Within r2SCAN, Cd<sub>3</sub>Al<sub>3</sub>SbAs<sub>2</sub>Se<sub>3</sub> (Cm) is found to have a volume of the unit cell (24 atoms) of 637.0 Å³.
NaCaBiBr<sub>6</sub> (P-31c) was studied in r²SCAN+rVV10, where its volume of the unit cell (18 atoms) equals 585.0 Å³.
β-SbO2 (C2/c) was studied in PBEsol, where its volume of the unit cell (24 atoms) equals 306.2 Å³.
Sr<sub>3</sub>Hf<sub>2</sub>PbO<sub>9</sub> (P-3m1) was studied in r²SCAN+rVV10, where its volume of the unit cell equals 212.8 Å³ and its number of formula units Z equals 1.
Within PBEsol, Fe<sub>2</sub>Pt<sub>3</sub>Ni<sub>3</sub> (P4mm) is found to have a volume of the unit cell (Z = 1) of 100.6 Å³ and a volume per atom of 12.58 Å³.
Within HSE06, Cs<sub>2</sub>Zn<sub>3</sub>Se<sub>4</sub> (Ibam) is found to have a volume of the unit cell (36 atoms) of 1062 Å³ and a volume per atom of 29.49 Å³.
Within vdW-DF3-opt1, Pt<sub>5</sub>SnP (P4/mmm) is found to have a volume of the unit cell (7 atoms) of 111.2 Å³.
Within PBEsol, Ir3Pt (Pm-3m) is found to have a volume of the unit cell (4 atoms) of 57.13 Å³.
B<sub>7</sub>N<sub>2</sub>P<sub>4</sub>As (R3m) was studied in GFN1-xTB (tight binding), where its volume of the unit cell (hexagonal axes, 42 atoms) equals 439.5 Å³ and its volume per atom equals 10.46 Å³.
SbPSe4 (C2/m) was studied in r²SCAN+rVV10, where its volume of the unit cell (24 atoms) equals 668.2 Å³.
Within PBEsol, Mo<sub>2</sub>Co<sub>3</sub>Al (Cmmm) is found to have a volume of the unit cell of 145.9 Å³, a number of formula units Z of 2 and a volume per atom of 12.16 Å³.
V<sub>2</sub>PtGa (P4/mmm) was studied in r²SCAN+SOC, where its volume of the unit cell equals 55.52 Å³ and its number of atoms in the cell equals 4.